{"formula": "TaCoRuZn", "sg": "F-43m, No. 216", "xc": "DFT (r2SCAN)", "net magnetic moment μ [μ_B/atom]": 0.00}
{"formula": "Hf2Ta2HgSi", "sg": "F222", "case": "(011) surface", "xc": "DFT (r2SCAN)", "surface formation energy [J m⁻²]": 2.05}
{"formula": "BaMg2O3", "sg": "Immm, No. 71", "xc": "DFT (r2SCAN)", "dimensionless Fröhlich coupling strength for electrons": 2.64, "binding energy of the electron polaron [meV]": 154, "polaron-renormalized electron effective mass [m0]": 0.99, "hole polaron coupling constant (Froehlich alpha)": 3.81, "binding energy of the hole polaron [meV]": 224, "h⁺ polaron eff. mass [m0]": 3.2}
{"formula": "La4CoRu3Si4", "sg": "P-4m2", "xc": "DFT (r2SCAN)", "enthalpy of formation [eV atom⁻¹]": -0.78}